Simulation summary

Calculations on orthorhombic Li5ReN4 (space group Pmmn, orthorhombic) (T/K = 600) with r2SCAN yield a third-order force as a percentage of the second-order force for classical thermal displacements of 24, a % of heat-carrying phonon scattering from 4ph processes of 8 and a percentage of lattice thermal conductivity from wave-like tunnelling of 16.
Calculations on Li2CeP2 (space group P-3m1) (at 300 K) with r2SCAN yield a third-order force as a percentage of the second-order force for classical thermal displacements of 19, a % of heat-carrying phonon scattering from 4ph processes of 5 and a percentage of lattice thermal conductivity from wave-like tunnelling of 1.
With r2SCAN+U, we obtain for rhombohedral NiMnCr2O6 (space group R3, rhombohedral) (T/K = 600) a third-order force as a percentage of the second-order force for classical thermal displacements of 18, a % of heat-carrying phonon scattering from 4ph processes of 5 and a percentage of lattice thermal conductivity from wave-like tunnelling of 3.
Calculations on β-trilithium arsenate (T/K = 600) with r2SCAN yield a third-order force as a percentage of the second-order force for classical thermal displacements of 26, a % of heat-carrying phonon scattering from 4ph processes of 10 and a percentage of lattice thermal conductivity from wave-like tunnelling of 9.